Calculated properties

Task: estimate the r2SCAN+rVV10 result for HfO₂(101̄) (P2₁/c) on a ZnO(101̄0) (P6₃mc) substrate.
Answer: work of separation 1.83 J/m², shortest distance across 1.98 Å and interface dipole 0.407 eV

Q: What does r2SCAN+rVV10 give for Al(001) on V-ended VB2(0001) (aluminium diboride structure)?
A: The work of separation is 4.23 J/m², the work of adhesion (at most twice the metal's surface energy) is 2.39 J/m², the contact angle is 0 degrees and the spacing is 2.03 Å.

Q: What does HSE06 + spin-orbit coupling give for conduction-band electrons in thallium aluminum chloride TlAlCl₄ in Pnma?
A: The Seebeck coefficient at 900 K (doping 1e+18 per cm³) is -750 μV/K, the Seebeck coefficient at 900 K (doping 1e+19 per cm³) is -552 μV/K, the Seebeck coefficient at 900 K (doping 1e+20 per cm³) is -353 μV/K and the Seebeck coefficient at 900 K (doping 1e+21 per cm³) is -148 μV/K.

Task: estimate the r2SCAN+rVV10 result for C14H14Sn in P-1.
Answer: mean Bader basin volume (Sn) 17.9 Å³, mean Bader basin volume (C) 11.0 Å³ and mean Bader basin volume (H) 6.8 Å³

Task: estimate the HSE06 hybrid DFT result for a neutral Si vacancy (next to 3 C) in Si4C3Ge in Pmn21 (32-atom cell).
Answer: density of states within about 0.4 eV of the Fermi level 0.098 states/eV per atom

Q: What does DD-RSH-CAM give for C₇H₇BrN₂S in P1̄?
A: The computed smallest direct gap is 6.118 eV.

Q: What does WC give for the Se(Br) defect in a sheet of lanthanum bromide LaBr₂ (1 in 24) (remark: doubtful: it includes the strain energy of another functional's geometry)?
A: The substitution energy is 0.3 eV.

Q: What does HSE06 + spin-orbit coupling give for Sr2ZnZrS5 in Cmc21?
A: The undoped conductivity over relaxation time (900 K) is 0.00015 ×10¹⁸ per Ω m s.

Q: What does HSE06 hybrid DFT give for the yttrium silver copper oxide YAgCu₄O₈ in I4̄?
A: The computed band gap is 1.3 eV.

Q: What does r2SCAN meta-GGA give for the yttrium gallium sulfide Y₂GaS in Cmcm?
A: The states at the Fermi level is 0.39 per eV per atom.

Q: What does r2SCAN+rVV10 give for La4InSb2 in I-42d?
A: The bulk modulus is 53 GPa.

Task: estimate the r2SCAN+rVV10 with HSE06 band edges result for the P(S) defect in rubidium potassium sulfide RbKS in Pnma (in the growth that favours it most).
Answer: formation energy with Fermi level at valence band top (charge +1) 0.20 eV, formation energy with Fermi level at valence band top (charge 0) 0.86 eV and formation energy with Fermi level at valence band top (charge -1) 2.98 eV

Q: What does DFT-LDA give for Zr3N2S in P63/mmc?
A: The density of states within about 0.4 eV of the Fermi level is 0.313 states/eV per atom.

Task: estimate the BEEF-vdW result for Hf₃NbC₃N in Amm2 (on the lattice of Hf3ZrC3N).
Answer: density of states within about 0.2 eV of the Fermi level 0.291 states/eV per atom

Task: estimate the r2SCAN+rVV10 result for a self-trapped hole (STH) in α-PtO₂ in P6₃mc (remark: no self-trapped carrier was found).
Answer: trapping energy 0.00 eV

Task: estimate the DFT-LDA result for Rh2Ni in P-3m1 (remark: doubtful: it includes the strain energy of another functional's geometry).
Answer: formation energy 0.1 eV/atom